First-principles data

compound	symmetry	system	functional	result
FeCoAs	P-62m, no. 189	-	r2SCAN	mass density 8.43 g/cm³; E<sub>hull</sub> (compound itself excluded from the hull) 201 meV per atom; cohesive energy E<sub>c</sub> 4.12 eV/atom; DOS at E<sub>F</sub> 0.28 per eV per atom
Cu<sub>2</sub>GaAlTe<sub>4</sub>	I-42m, no. 121	-	r2SCAN+rVV10	specific heat at constant volume at 298 K 0.258 J/g·K
Pd<sub>4</sub>Pt<sub>5</sub>Cu<sub>2</sub>	C2/m, no. 12	-	r2SCAN	average interband ε₂ between 800 and 2500 nm 87
TiSiC<sub>2</sub>	P3m1, no. 156	under uniaxial strain of -3% in the [0001] direction	OFR2	elastic strain energy 5.059 meV per atom; σ (uniaxial, tension positive) -4.064 GPa
TaRu<sub>3</sub>Si<sub>2</sub>	P4/mmm, no. 123	-	r2SCAN	unscreened plasma frequency 5.55 eV; v<sub>F</sub>,rms 5.28 ×10⁵ m/s; λ × ρ<sub>0</sub> 9.81 ×10⁻¹⁶ Ω m²; ω<sub>p</sub>,min 2.88 eV; ω<sub>p</sub>,max 6.48 eV; ρλ along the most favorable axis 7.12 ×10⁻¹⁶ Ω m²
Sc<sub>2</sub>FePt<sub>3</sub>Si<sub>4</sub>	P-4m2, no. 115	-	r2SCAN	mean Bader atomic volume of scandium 11.2 Å3; mean Bader atomic volume of iron 12.5 Å3; mean Bader atomic volume of platinum 25.0 Å3; mean Bader atomic volume of silicon 12.0 Å3
Sr<sub>2</sub>MgGa<sub>2</sub>As<sub>4</sub>	C2/m, no. 12	-	r2SCAN	Ga–As nearest-neighbor distance 2.39 Å; Mg–As nearest-neighbor distance 2.77 Å; Sr–As nearest-neighbor distance 3.23 Å
Li3BN2	P21/c	-	r2SCAN	calculated derivative of the smallest direct gap with respect to ln V -0.69 eV; inverse volume compressibility 63.9 GPa